DFT results

* Si9Sn [I-4m2]: PET-MAD-S 1.6 (machine-learned potential) cell volume V 429.0 Å³, number of formula units Z 2
* Au2Pd2Zn [Fmmm]: PET-OMAD-S (machine-learned potential) cell volume V (Z = 4) 302.6 Å³